First-principles data

Task: estimate the r2SCAN with HSE06 band edges result for the largely disordered Cd₃Pb/ZrO₂ interface (remark: a learned potential made the glass; doubtful).
Answer: p-type Schottky barrier height 3.891 eV

Q: What does r2SCAN+rVV10 give for K₂RaSnPo₄ (space group I-42m, tetragonal)?
A: The zz component of the Sn electric-field-gradient tensor in its principal axis system is 0.47 ×10²¹ V/m², the η_Q(Sn) is 0.00, the zz component of the Po electric-field-gradient tensor in its principal axis system is 125 ×10²¹ V/m² and the η_Q(Po) is 0.13.

Q: What does r²SCAN give for La₂C₂Cl (space group C2/c, monoclinic)?
A: The atomic volume is 21.1 Å3/atom.

Task: estimate the r2SCAN+U result for CaGaNpCl₆ (space group P-31c, trigonal).
Answer: energy above the hull (EAH) 96 meV per atom and mass per unit volume 3.31 g/cc

Task: estimate the r2SCAN+rVV10 result for Ga₃AlSb₄ (space group P-43m, cubic).
Answer: computed derivative of the smallest direct gap with respect to ln V -6.05 eV and B 56.3 GPa

Task: estimate the r²SCAN result for Ca₂CdNpO₆ (space group R3, rhombohedral).
Answer: electron eff. mass (ab plane) 4.7 m_e and electron effective mass along [001] 6.3 m_e

Task: estimate the r2SCAN+D4 result for Hg₂Te₂Se₃S (space group Cm, monoclinic) (remark: doubtful: it includes the strain energy of another functional's geometry).
Answer: energy relative to the composition-weighted average of HgTeSe₂ and HgTeS₂ in their C2/m forms 4.002 meV per atom

Q: What does r2SCAN+rVV10 with HSE06 band edges give for the tetragonal BaTe₂(100)/stannite Cu₂CdSnTe₄(101) interface?
A: The VBO (BaTe₂ relative to Cu₂CdSnTe₄) is -0.17 eV and the CBO (BaTe₂ relative to Cu₂CdSnTe₄) is 0.40 eV.

Task: estimate the r²SCAN result for Cu7Zn5 (space group P-1).
Answer: mass per unit volume 8.70 g/cc, energy relative to competing phases 10 meV per atom, atomisation energy per atom 2.97 eV/atom and density of states at the Fermi energy 0.25 per eV per atom

Q: What does r2SCAN+rVV10 give for C₄N₄Te (space group P2₁2₁2₁, orthorhombic)?
A: The zz component of the Te electric-field-gradient tensor in its principal axis system is 75.4 ×10²¹ V/m² and the η_Q(Te) is 0.97.

Task: estimate the r2SCAN+rVV10 result for SrGaBi₂ (space group P4/mmm, tetragonal).
Answer: shear modulus 20.0 GPa, Young's modulus 52.0 GPa, Poisson's ratio 0.30, mass per unit volume 8.20 g/cc, B 43.1 GPa and universal elastic anisotropy (A_U) 0.31

Task: estimate the r2SCAN+U result for manganite (manganese(III) oxyhydroxide) (T = 600 K).
Answer: cubic-to-harmonic force ratio in percent at classical thermal displacements 24, percentage of the inverse lifetime of heat-carrying phonons due to four-phonon collisions 13 and wave-like tunneling share of κ_L in percent 7

Task: estimate the r2SCAN+U+rVV10 result for C₆H₂₀CoN₂O₁₂ (space group P-1, triclinic).
Answer: magnetisation μ_0M 0.11 T

Task: estimate the r2SCAN + SOC result for holes in the valence band of 4H-zinc(II) sulfide.
Answer: (S²σ/τ)_max at T = 300 K 10 ×10¹⁰ W/(m K² s), (S²σ/τ)_max at T = 600 K 27 ×10¹⁰ W/(m K² s) and (S²σ/τ)_max at T = 900 K 46 ×10¹⁰ W/(m K² s)

Task: estimate the DFT-LDA result for C15 ScAl₂ (space group Fd-3m, cubic).
Answer: density of states within about 0.4 eV of the Fermi energy 0.562 states/eV per atom

Q: What does r²SCAN give for YMg₁₄Ga (space group P-6m2, hexagonal)?
A: The per-atom electron population of the occupied Y(4d) states is 3.1, the yttrium 4d band centre (filled states only, Fermi level at zero) is -1.12 eV, the per-atom electron population of the occupied Ga(4s) states is 1.8, the gallium 4s band centre (filled states only, Fermi level at zero) is -5.99 eV, the per-atom electron population of the occupied Ga(4p) states is 3.5 and the gallium 4p band centre (filled states only, Fermi level at zero) is -2.50 eV.